DFT results

We ran DFT-PBEsol on tetragonal Zr$_{4}$NiCo (I422) and found that its conventional cell volume (12 atoms) is 211.3 Å³.